Simulation summary

Q: What does vdW-DF3-opt2 give for beta-NiS?
A: The cell volume (hexagonal axes, Z = 9) is 245.0 Å³ and the volume per atom is 13.61 Å³.

Q: What does DFT-r2SCAN give for Nb2Re7 [P-3m1, trigonal]?
A: The unit cell volume is 138.7 Å³ and the number of atoms in the cell is 9.

Task: estimate the DFT-PBE result for LiCNi3 [Pm-3m, cubic].
Answer: volume of the unit cell 53.03 Å³, number of atoms in the cell 5 and volume per atom 10.61 Å³

Task: estimate the r2SCAN+U result for CsFeSi2O6 [P1, triclinic].
Answer: volume of the conventional unit cell (20 atoms) 329.8 Å³ and volume per atom 16.49 Å³

Q: What does PET-OMat-S (machine-learned potential) give for Hf2VC3 [C2/m, monoclinic]?
A: The unit-cell volume is 135.6 Å³ and the number of formula units Z is 2.

Q: What does DFT-PBE give for CuIn2 [Amm2]?
A: The volume of the conventional unit cell (Z = 4) is 277.0 Å³.

Q: What does r2SCAN+rVV10 give for Li6OI4 [Im-3m, cubic]?
A: The unit cell volume is 579.3 Å³ and the number of atoms in the cell is 22.

Q: What does DFT-r2SCAN give for Sc5Mg3 [P4/mmm, tetragonal]?
A: The unit cell volume is 191.7 Å³ and the number of formula units Z is 1.